Task: estimate the r2SCAN+rVV10 shifted to the HSE06 gap result for NaK₂Rb₃Br₆ (space group C2/m).
Answer: direct absorption edge (α = 1 μm⁻¹) 5.49 eV, calculated energy difference ΔE (absorption onset minus band gap) 0.02 eV, direct absorption edge (α = 10 μm⁻¹) 6.26 eV, direct absorption coefficient at 589 nm 0.00 per μm and limiting efficiency of a 0.5-micrometre-thick solar cell based on the direct absorption spectrum 0.0 %